First-principles data

Na2Cr2VSe6 in C2/m by DFT (r2SCAN) → ΔE_hull 25 meV per atom, E_coh 3.64 eV atom⁻¹, total DOS at the Fermi energy 0.23 per eV per atom, Sommerfeld parameter γ from the bare DOS at E_F 5.9 mJ/(mol K²), calculated density 4.61 g/cm3
Sc3Sn7 in Cmmm by DFT (r2SCAN) → ΔE_hull 44 meV per atom, E_coh 3.87 eV atom⁻¹, total DOS at the Fermi energy 0.36 per eV per atom, Sommerfeld parameter γ from the bare DOS at E_F 8.4 mJ/(mol K²), calculated density 6.76 g/cm3, DFT+SOC formation energy -0.382 eV atom⁻¹
La4Co7Ge6 in Im-3m by DFT (r2SCAN) → ΔE_hull 192 meV per atom, E_coh 4.59 eV atom⁻¹, total DOS at the Fermi energy 0.45 per eV per atom, Sommerfeld parameter γ from the bare DOS at E_F 18.0 mJ/(mol K²), calculated density 7.61 g/cm3
CaLa3Ni8 in R3m by DFT (r2SCAN) → ΔE_hull 17 meV per atom, E_coh 4.49 eV atom⁻¹, total DOS at the Fermi energy 0.59 per eV per atom, Sommerfeld parameter γ from the bare DOS at E_F 16.8 mJ/(mol K²), calculated density 8.05 g/cm3
Y2Rh3IrGa4 in P-4m2 by DFT (r2SCAN) → ΔE_hull 15 meV per atom, E_coh 5.16 eV atom⁻¹, total DOS at the Fermi energy 0.43 per eV per atom, Sommerfeld parameter γ from the bare DOS at E_F 10.2 mJ/(mol K²), calculated density 8.94 g/cm3, DFT+SOC formation energy -0.854 eV atom⁻¹
ZrRuIrGa in F-43m by DFT (r2SCAN) → ΔE_hull 0.0 meV per atom, E_coh 6.28 eV atom⁻¹, total DOS at the Fermi energy 0.03 per eV per atom, Sommerfeld parameter γ from the bare DOS at E_F 0.32 mJ/(mol K²), calculated density 12.15 g/cm3, DFT+SOC formation energy -0.784 eV atom⁻¹
USbN in P4/nmm by DFT (r2SCAN) → ΔE_hull 65 meV per atom, E_coh 5.44 eV atom⁻¹, total DOS at the Fermi energy 0.74 per eV per atom, Sommerfeld parameter γ from the bare DOS at E_F 5.22 mJ/(mol K²), calculated density 10.59 g/cm3, DFT+SOC formation energy -1.222 eV atom⁻¹
LaMgCd2 in Fm-3m by DFT (r2SCAN) → ΔE_hull 0.0 meV per atom, E_coh 2.32 eV atom⁻¹, total DOS at the Fermi energy 0.40 per eV per atom, Sommerfeld parameter γ from the bare DOS at E_F 3.76 mJ/(mol K²), calculated density 6.30 g/cm3
BaIrSi2 in R-3m by DFT (r2SCAN) → ΔE_hull 71 meV per atom, E_coh 5.32 eV atom⁻¹, total DOS at the Fermi energy 0.65 per eV per atom, Sommerfeld parameter γ from the bare DOS at E_F 6.12 mJ/(mol K²), calculated density 7.36 g/cm3, DFT+SOC formation energy -0.697 eV atom⁻¹
TaW3 in Cm by DFT (r2SCAN) → ΔE_hull 14 meV per atom, E_coh 8.05 eV atom⁻¹, total DOS at the Fermi energy 0.33 per eV per atom, Sommerfeld parameter γ from the bare DOS at E_F 3.12 mJ/(mol K²), calculated density 18.63 g/cm3, DFT+SOC formation energy -0.082 eV atom⁻¹
GdPdAl in P-62m by DFT (r2SCAN) → ΔE_hull 11 meV per atom, E_coh 4.76 eV atom⁻¹, total DOS at the Fermi energy 0.55 per eV per atom, Sommerfeld parameter γ from the bare DOS at E_F 3.87 mJ/(mol K²), calculated density 7.97 g/cm3
SrPdPtAl2 in P4/nmm by DFT (r2SCAN) → ΔE_hull 0.0 meV per atom, E_coh 4.70 eV atom⁻¹, total DOS at the Fermi energy 0.47 per eV per atom, Sommerfeld parameter γ from the bare DOS at E_F 5.50 mJ/(mol K²), calculated density 7.43 g/cm3, DFT+SOC formation energy -0.940 eV atom⁻¹
Ba2Ga3Si2 in C2/m by DFT (r2SCAN) → ΔE_hull 102 meV per atom, E_coh 3.55 eV atom⁻¹, total DOS at the Fermi energy 0.42 per eV per atom, Sommerfeld parameter γ from the bare DOS at E_F 6.93 mJ/(mol K²), calculated density 4.98 g/cm3
CoGe13Si17P in Pm by DFT (r2SCAN) → ΔE_hull 69 meV per atom, E_coh 4.29 eV atom⁻¹, total DOS at the Fermi energy 0.04 per eV per atom, Sommerfeld parameter γ from the bare DOS at E_F 3.2 mJ/(mol K²), calculated density 3.79 g/cm3
Sr3RhN3 in P6_3/m by DFT (r2SCAN) → ΔE_hull 59 meV per atom, E_coh 4.21 eV atom⁻¹, total DOS at the Fermi energy 0.45 per eV per atom, Sommerfeld parameter γ from the bare DOS at E_F 7.49 mJ/(mol K²), calculated density 5.01 g/cm3
MgNbMn4 in F-43m by DFT (r2SCAN) → ΔE_hull 109 meV per atom, E_coh 3.42 eV atom⁻¹, total DOS at the Fermi energy 0.58 per eV per atom, Sommerfeld parameter γ from the bare DOS at E_F 8.22 mJ/(mol K²), calculated density 6.42 g/cm3
Ti8MoBi2 in C2/m by DFT (r2SCAN) → ΔE_hull 81 meV per atom, E_coh 4.41 eV atom⁻¹, total DOS at the Fermi energy 0.60 per eV per atom, Sommerfeld parameter γ from the bare DOS at E_F 15.5 mJ/(mol K²), calculated density 7.26 g/cm3, DFT+SOC formation energy -0.056 eV atom⁻¹
Pd6PtGe2 in R-3m by DFT (r2SCAN) → ΔE_hull 74 meV per atom, E_coh 4.54 eV atom⁻¹, total DOS at the Fermi energy 0.41 per eV per atom, Sommerfeld parameter γ from the bare DOS at E_F 8.73 mJ/(mol K²), calculated density 11.71 g/cm3, DFT+SOC formation energy -0.311 eV atom⁻¹
CeScSi3 in Cmcm by DFT (r2SCAN) → ΔE_hull 23 meV per atom, E_coh 5.13 eV atom⁻¹, total DOS at the Fermi energy 0.67 per eV per atom, Sommerfeld parameter γ from the bare DOS at E_F 7.90 mJ/(mol K²), calculated density 4.63 g/cm3
La5Pd5Au2 in C2/m by DFT (r2SCAN) → ΔE_hull 47 meV per atom, E_coh 4.76 eV atom⁻¹, total DOS at the Fermi energy 0.65 per eV per atom, Sommerfeld parameter γ from the bare DOS at E_F 18.4 mJ/(mol K²), calculated density 9.09 g/cm3, DFT+SOC formation energy -0.844 eV atom⁻¹
PdUSe3 in Pnma by DFT (r2SCAN) → ΔE_hull 4 meV per atom, E_coh 4.52 eV atom⁻¹, total DOS at the Fermi energy 0.07 per eV per atom, Sommerfeld parameter γ from the bare DOS at E_F 0.85 mJ/(mol K²), calculated density 8.52 g/cm3, DFT+SOC formation energy -1.081 eV atom⁻¹
ScTiAl6 in P-6m2 by DFT (r2SCAN) → ΔE_hull 80 meV per atom, E_coh 4.16 eV atom⁻¹, total DOS at the Fermi energy 0.37 per eV per atom, Sommerfeld parameter γ from the bare DOS at E_F 6.96 mJ/(mol K²), calculated density 3.24 g/cm3
Sc2Fe3Ir in P6_3/mmc by DFT (r2SCAN) → ΔE_hull 40 meV per atom, E_coh 5.30 eV atom⁻¹, total DOS at the Fermi energy 0.55 per eV per atom, Sommerfeld parameter γ from the bare DOS at E_F 7.74 mJ/(mol K²), calculated density 8.19 g/cm3, DFT+SOC formation energy -0.440 eV atom⁻¹
Hf4PN3 in P6_3/mmc by DFT (r2SCAN) → ΔE_hull 98 meV per atom, E_coh 7.10 eV atom⁻¹, total DOS at the Fermi energy 0.17 per eV per atom, Sommerfeld parameter γ from the bare DOS at E_F 3.20 mJ/(mol K²), calculated density 12.55 g/cm3, DFT+SOC formation energy -1.695 eV atom⁻¹